DFT results

When NiPdF$_6$ (R$\bar{3}$) (T = 600 K) is calculated with r2SCAN+U, the 50% quantile of the κ$_L$-weighted phonon frequency distribution is 71 cm-1 and the 90% quantile of the κ$_L$-weighted phonon frequency distribution is 155 cm-1.

We ran r2SCAN+U on rhombohedral lanthanum chromite (T = 600 K) and found that its 50% quantile of the κ$_L$-weighted phonon frequency distribution is 177 cm-1 and its 90% quantile of the κ$_L$-weighted phonon frequency distribution is 404 cm-1.

When CrO (chromium(II) oxide) (Cccm) (T = 600 K) is calculated with r2SCAN+U, the 50% quantile of the κ$_L$-weighted phonon frequency distribution is 92 cm-1 and the 90% quantile of the κ$_L$-weighted phonon frequency distribution is 233 cm-1.

We ran r²SCAN on Ba$_2$Sc$_2$(B$_2$O$_5$)(BO$_3$)$_2$ (C2/c) (T = 300 K) and found that its 50% quantile of the κ$_L$-weighted phonon frequency distribution is 56 cm-1.